Simulation summary

a Ru3Ta gate on a-HfO2 was studied in r2SCAN with HSE06 band edges (remark: a learned potential made the glass; doubtful), where its EF − Ev at the interface equals 3.717 eV.
a Zr3Nb gate on a-SiO2 was studied in r2SCAN with HSE06 band edges (remark: a learned potential made the glass; doubtful), where its EF − Ev at the interface equals 5.62 eV.
Within r2SCAN with hybrid band edges, amorphous Al0.6Ca0.4O1.3 on GaN (remark: a learned potential made the glass) is found to have a hole barrier from GaN into Al0.6Ca0.4O1.3 of 1.273 eV.
P4/mmm TiAl(101) on C2/c Bi2Se3O10(110) was studied in r2SCAN+rVV10 with HSE06 band edges (remark: this method failed a lab check: a barrier's change between two metals on one substrate), where its EF − Ev at the interface equals 3.10 eV.
Co3Lu on amorphous SiO2 was studied in r2SCAN with HSE06 band edges (remark: a learned potential made the glass; doubtful), where its EF − Ev at the interface equals 5.67 eV.
Within r2SCAN with HSE06 band edges, an AlCu gate on a-ZrO2 (remark: a learned potential made the glass; doubtful) is found to have an EF − Ev at the interface of 4.212 eV.
Within r2SCAN with HSE06 band edges, a crystalline Zr3TaC4 gate on a-HfO2 (remark: a learned potential made the glass; doubtful) is found to have an EF − Ev at the interface of 3.917 eV.
Within r2SCAN with HSE06 band edges, a largely disordered Mg3Ti gate on a-HfSiO4, interfacial oxygen 4.5 nm⁻² (remark: a learned potential made the glass; doubtful) is found to have an EF − Ev at the interface of 5.155 eV.